Simulation summary

DFT (r2SCAN) run on Tl2Ba2AgO6 [I4/mmm] finished: energy width ΔE of the transparent range above the lowest plasmon resonance = 1.13 eV, hyperbolic window width ΔE = 0.96 eV, chroma √(a*² + b*²) = 7, color coordinate L* = 45, a* (+ red, − green) = -4, color coordinate b* = -6
DFT (r2SCAN) run on NaHg2 [P6/mmm] finished: energy width ΔE of the transparent range above the lowest plasmon resonance = 0.32 eV, hyperbolic window width ΔE = 0.31 eV, chroma √(a*² + b*²) = 11, color coordinate L* = 83, a* (+ red, − green) = 1, color coordinate b* = 11
DFT (r2SCAN) run on LiTiO2 [I41/amd] finished: energy width ΔE of the transparent range above the lowest plasmon resonance = 2.32 eV, hyperbolic window width ΔE = 0.61 eV, chroma √(a*² + b*²) = 63, color coordinate L* = 78, a* (+ red, − green) = 3, color coordinate b* = 63
r²SCAN+rVV10 run on Hg4TaCl6 [Ama2] finished: energy width ΔE of the transparent range above the lowest plasmon resonance = 0.00 eV, hyperbolic window width ΔE = 1.78 eV, chroma √(a*² + b*²) = 11, color coordinate L* = 57, a* (+ red, − green) = 11, color coordinate b* = 3
r²SCAN+D3 run on Ba2N2Te [C2/m] finished: energy width ΔE of the transparent range above the lowest plasmon resonance = 0.68 eV, hyperbolic window width ΔE = 0.79 eV, chroma √(a*² + b*²) = 11, color coordinate L* = 48, a* (+ red, − green) = 1, color coordinate b* = -11
r²SCAN+rVV10 run on HfTiNCl2 [P3m1] finished: energy width ΔE of the transparent range above the lowest plasmon resonance = 0.00 eV, hyperbolic window width ΔE = 1.13 eV, chroma √(a*² + b*²) = 13, color coordinate L* = 69, a* (+ red, − green) = -4, color coordinate b* = 12
DFT (r2SCAN) run on LiMg3Pd4Sb4 [P-43m] finished: energy width ΔE of the transparent range above the lowest plasmon resonance = 0.01 eV, hyperbolic window width ΔE = 0.00 eV, chroma √(a*² + b*²) = 60, color coordinate L* = 75, a* (+ red, − green) = 27, color coordinate b* = 53
r²SCAN+rVV10 run on NaCu2S2 [P-3m1] finished: energy width ΔE of the transparent range above the lowest plasmon resonance = 0.18 eV, hyperbolic window width ΔE = 0.55 eV, chroma √(a*² + b*²) = 2, a* (+ red, − green) = 2, color coordinate b* = 0.00, smallest principal plasma frequency ħω_p = 1.56 eV
DFT (r2SCAN) run on Y2BiO2 [I4/mmm] finished: energy width ΔE of the transparent range above the lowest plasmon resonance = 0.40 eV, hyperbolic window width ΔE = 1.96 eV, chroma √(a*² + b*²) = 47, color coordinate L* = 69, a* (+ red, − green) = 28, color coordinate b* = 38
DFT (r2SCAN) run on Li7Cu4Si4 [P-43m] finished: energy width ΔE of the transparent range above the lowest plasmon resonance = 0.34 eV, hyperbolic window width ΔE = 0.00 eV, chroma √(a*² + b*²) = 70, color coordinate L* = 92, a* (+ red, − green) = -14, color coordinate b* = 68
DFT (r2SCAN) run on TlBa2TeO6 [Fm-3m] finished: energy width ΔE of the transparent range above the lowest plasmon resonance = 0.48 eV, hyperbolic window width ΔE = 0.00 eV, chroma √(a*² + b*²) = 13, color coordinate L* = 41, a* (+ red, − green) = 12, color coordinate b* = 5
DFT (r2SCAN) run on Cu9Al16 [Fm-3m] finished: energy width ΔE of the transparent range above the lowest plasmon resonance = 0.00 eV, hyperbolic window width ΔE = 0.00 eV, chroma √(a*² + b*²) = 19, color coordinate L* = 74, a* (+ red, − green) = -10, color coordinate b* = -17